First-principles data

hybrid DFT (HSE06) predicts that CuBrCl (Cmc21) has a computed smallest direct band-gap energy E$_g$,dir of 2.43 eV.

r2SCAN+rVV10 gives Rb2SmYTe4 (P2/m) an effective electron mass in the b direction of 0.43 m_e, an electron effective mass along the a axis of 0.46 m_e and an out-of-plane (⊥ ab) electron effective mass m* of 0.74 m_e.

r2SCAN+U predicts that orthorhombic FeGeMgO$_4$ (Imma) (T/K = 300) has a κ$_{ph}$ ∥ a of 20 W/mK, a lattice thermal conductivity along the b axis of 22 W/mK and a lattice thermal conductivity along [001] of 20 W/mK.

hybrid DFT (HSE06) predicts that an Al vacancy defect (v$_\text{Al}$) in amorphous Al$_{25}$Hf$_{12.5}$O$_{62.5}$ (remark: this method missed its lab check; a learned potential made the glass) has a trap level σ over sites (vertical transition -2 → -3, energies from E$_v$) of 0.38 eV.

DFT (r2SCAN) predicts that orthorhombic In$_2$LaRh (Cmcm) has a plasma energy of 3.76 eV, a root-mean-square Fermi velocity of 5.51 ×10⁵ m/s, an electrical resistivity times electron MFP of 20.0 ×10⁻¹⁶ Ω m², a ħω_p,min of 3.60 eV, a maximum plasma frequency of 4.00 eV and a product of resistivity and electron mean free path along the most favourable axis of 17.3 ×10⁻¹⁶ Ω m².

DFT (PBEsol) gives orthorhombic Ga$_2$MoO$_8$Sb (Cmmm) (remark: not the ground state) a density of electronic states g(E) within roughly 0.4 eV on either side of the Fermi level of 0.087 states/eV per atom, a near-E$_F$ spin polarization of 35.96 % and a largest single-site spin moment (m$_{max}$) of 0.763 Bohr magnetons.

r2SCAN+rVV10 gives monoclinic CsH$_2$RbSSe (P2/c) a volume of 24.9 Å^3/atom.

DFT (r2SCAN) gives monoclinic Ac$_3$O$_{10}$Re$_2$ (C2/m) an E_above_hull of 0.0 meV atom⁻¹, an energy of cohesion of 6.47 eV atom⁻¹, a mass per unit volume of 9.45 g/cc and a spin-orbit-corrected formation energy per atom of -2.855 eV atom⁻¹.

PET-MAD-S 1.6 (machine-learned potential) predicts that CdHg2S2Se (Cmc21) has a K$_0$ of 53 GPa.

DFT (r2SCAN) predicts that the Ti3P-type GeLa$_3$(100) surface (top layer La, then Ge) has a La surface-atom displacement along the outward normal, referenced to the slab center of -0.12 angstrom.

r2SCAN+rVV10 gives amorphous Si$_{0.8}$B$_{0.2}$O$_{0.39}$N$_{1.01}$ (remark: a learned potential made the glass) a phonon heat capacity C$_v$(500 K) in the harmonic approximation of 1.00 J/(g K) and a phonon heat capacity C$_v$(600 K) in the harmonic approximation of 1.08 J/(g K).

r2SCAN+rVV10 predicts that K2Pd2Tl (R-3m) has a Bader partial charge averaged over K sites of 0.54 e, a Bader partial charge averaged over Pd sites of -0.54 e and a Bader partial charge averaged over Tl sites of 0.01 e.